Computed values

Formula  Symmetry  Method  Energy above hull [meV/atom]  Cohesive energy [eV/atom]  States at Fermi level [per eV per atom]  Unenhanced Sommerfeld coefficient [mJ/(mol K²)]  Density [g/cm³]  Formation energy with spin-orbit coupling [eV/atom]
Ca2Co3Ir2B4  Fmmm  r²SCAN  90  5.64  0.50  13.0  8.51  -0.416